Simulation summary

## Y₄Si₁₂O₅ (P3̄m1)
r²SCAN results
unit cell volume: 370.4 Å³
number of formula units Z: 1